Calculated properties

Mg₄AgGa₅ (P4/mmm); r2SCAN meta-GGA; volume of the conventional unit cell 180.5 Å³; number of atoms in the cell 10; volume per atom 18.05 Å³
HfPtNiZn (F-43m); DFT (PBEsol); volume of the conventional unit cell 237.5 Å³; number of atoms in the cell 16
ordered Mg₀.₈Cd₀.₂S (R3m); DFT (PBE); volume of the conventional unit cell (hexagonal axes, 30 atoms) 709.4 Å³
Pb₂SbNbTe₆ (P-3m1); PET-OMat-S (machine-learned potential); volume of the conventional unit cell (Z = 1) 363.1 Å³
Sr₃LaAgMn₂O₉ (P321); r2SCAN+U; volume of the conventional unit cell 636.0 Å³; number of formula units Z 3
MgFe₂B₂ (I4/mmm); DFT (PBE) (remark: not the ground state); volume of the conventional unit cell (10 atoms) 100.1 Å³; volume per atom 10.01 Å³
BaZr2F10 (C2/c); PBE0; volume of the conventional unit cell (52 atoms) 1047 Å³; volume per atom 20.13 Å³
TaNb₃W₂Zn₂ (I4mm); HSE06 hybrid DFT; volume of the conventional unit cell 263.4 Å³; number of formula units Z 2
body-centered cubic niobium; DFT (PBEsol); volume of the conventional unit cell (2 atoms) 35.41 Å³
VW7 (R-3m); r2SCAN meta-GGA; volume of the conventional unit cell (hexagonal axes, Z = 6) 747.8 Å³
Zr₂CuZn (P4/mmm); r2SCAN meta-GGA; volume of the conventional unit cell (4 atoms) 71.16 Å³; volume per atom 17.79 Å³
Nb₂Mo₅ (C2/m); MACE-MPA-0 (machine-learned potential); volume of the conventional unit cell 228.6 Å³; number of formula units Z 2; volume per atom 16.33 Å³
germanium carbide (P3m1); GFN1-xTB (tight binding); volume of the conventional unit cell 347.9 Å³; number of atoms in the cell 28; volume per atom 12.42 Å³
HfZr₂C (C2/c); HSE06 hybrid DFT; volume of the conventional unit cell 302.3 Å³; number of atoms in the cell 16
ordered Cs₀.₂Rb₀.₄K₀.₄H (C2/m); DFT (PBEsol); volume of the conventional unit cell 506.8 Å³; number of atoms in the cell 20
ordered Hg₀.₅Zn₀.₅S₀.₅Se₀.₅ (R3m); PET-MAD-S 1.6 (machine-learned potential); volume of the conventional unit cell (hexagonal axes) 292.2 Å³; number of atoms in the cell 12
K₂CaGeO₄ (I-4); BLYP+U (remark: doubtful: it relaxed to a cell whose proportions differ from the given one's by over 8%); volume of the conventional unit cell 305.0 Å³; number of formula units Z 2
SbAlF₆ (R-3); r2SCAN meta-GGA; volume of the conventional unit cell (hexagonal axes) 319.9 Å³; number of formula units Z 3
Lu₃GaN (Pm-3m); SCAN; volume of the conventional unit cell (5 atoms) 94.64 Å³
Rb₂RuCl₄Br₂ (I4/mmm); MACE-MPA-0 (machine-learned potential); volume of the conventional unit cell (Z = 2) 563.1 Å³
rocksalt silver fluoride (Fm-3m); vdW-DF2; volume of the conventional unit cell (8 atoms) 134.1 Å³; volume per atom 16.76 Å³
Rb₂TiOs₃O₁₂ (C2); r2SCAN meta-GGA; volume of the conventional unit cell 1043 Å³; number of formula units Z 4
Sn₃Si₂GeO₁₂ (P2); MACE-MPA-0 (machine-learned potential); volume of the conventional unit cell 269.5 Å³; number of atoms in the cell 18
half-Heusler MgPtSb; DFT-LDA; volume of the conventional unit cell 246.2 Å³; number of formula units Z 4